First-principles data

With SevenNet-l3i5+D3(BJ) (machine-learned potential), we obtain for HfO<sub>2</sub> (No. 154) (remark: doubtful) a unit cell volume of 223.0 Å³ and a number of formula units Z of 3.
Calculations on SrRuGe3 (I4mm) with r2SCAN yield a unit cell volume of 202.8 Å³ and a number of atoms in the cell of 10.
Calculations on Ir<sub>3</sub>Si<sub>4</sub> (No. 62) with r2SCAN yield a cell volume V of 406.3 Å³, a number of atoms in the cell of 28 and a volume per atom of 14.51 Å³.
Calculations on zinc-blende ZnSe (F-43m) with PBEsol yield a unit-cell volume of 179.5 Å³ and a number of formula units Z of 4.
Calculations on Ca2NBr (R-3m) with MACE-MPA-0 (machine-learned potential) yield a cell volume (hexagonal axes, 12 atoms) of 247.8 Å³.
Calculations on Y5SiSe4 (I4/m) with r2SCAN+D3(BJ)-ATM yield a conventional cell volume of 479.3 Å³, a number of formula units Z of 2 and a volume per atom of 23.96 Å³.
Calculations on W4S7Se (Cm) with GFN1-xTB (tight binding) (remark: doubtful: it relaxed to a cell whose proportions differ from the given one's by over 8%) yield a unit cell volume (24 atoms) of 414.3 Å³.
With PBEsol, we obtain for CaCo2Ge2 (Fmmm) (remark: doubtful: it relaxed to a cell whose proportions differ from the given one's by over 8%) a unit cell volume (Z = 4) of 312.6 Å³.
With PBEsol, we obtain for CsRbY<sub>2</sub>O<sub>4</sub> (No. 187) a volume of the conventional unit cell (8 atoms) of 138.4 Å³ and a volume per atom of 17.30 Å³.
Calculations on NSe<sub>2</sub>Br<sub>3</sub> (No. 11) with r2SCAN+D4 yield a unit-cell volume (Z = 2) of 376.8 Å³.
Calculations on Cd2SeTe (P3m1) with PBEsol yield a cell volume V of 494.0 Å³ and a number of formula units Z of 4.
With RPBE, we obtain for Zr<sub>6</sub>NiTe<sub>2</sub> (No. 189) a cell volume V of 196.1 Å³ and a number of formula units Z of 1.
Calculations on YFeCo (No. 74) with PBEsol yield a unit cell volume (12 atoms) of 180.6 Å³.
Calculations on Hg<sub>2</sub>Ga<sub>2</sub>S<sub>3</sub>Se (No. 8) with rVV10 yield a cell volume V (16 atoms) of 399.7 Å³ and a volume per atom of 24.98 Å³.
With PBE+U, we obtain for SbNi<sub>6</sub>PO<sub>12</sub> (No. 216) a cell volume of 835.2 Å³ and a number of atoms in the cell of 80.
With r2SCAN, we obtain for AlTh<sub>2</sub>SiN<sub>5</sub> (No. 46) a conventional cell volume of 450.4 Å³, a number of atoms in the cell of 36 and a volume per atom of 12.51 Å³.
Calculations on In<sub>5</sub>PdSn<sub>2</sub> (No. 25) with PBE yield a conventional cell volume (Z = 1) of 200.5 Å³ and a volume per atom of 25.06 Å³.
Calculations on SrSeO4 (P21/c) with r2SCAN yield a unit cell volume of 349.7 Å³ and a number of atoms in the cell of 24.
With AM05, we obtain for Cs<sub>2</sub>Rb<sub>4</sub>Au<sub>6</sub>SbAs<sub>3</sub> (No. 6) a conventional cell volume of 508.8 Å³ and a number of atoms in the cell of 16.
Calculations on orthorhombic CoSe2 (Pnnm) with r2SCAN+rVV10 yield a cell volume V (Z = 2) of 103.0 Å³ and a volume per atom of 17.17 Å³.
Calculations on NaZr<sub>2</sub>Pt<sub>3</sub>Sb<sub>3</sub> (No. 44) with r2SCAN+rVV10 yield a cell volume V of 389.2 Å³ and a number of atoms in the cell of 18.
With GFN1-xTB (tight binding), we obtain for NiAs-type AlAs (remark: doubtful: it relaxed to a cell whose proportions differ from the given one's by over 8%) a cell volume V of 66.91 Å³ and a number of formula units Z of 2.
With HSE06, we obtain for TiVO2 (P-6) a unit-cell volume of 123.6 Å³ and a number of atoms in the cell of 12.
Calculations on Sn<sub>5</sub>Ge<sub>4</sub>Si<sub>3</sub> (No. 156) with r2SCAN yield a cell volume V (Z = 1) of 323.3 Å³.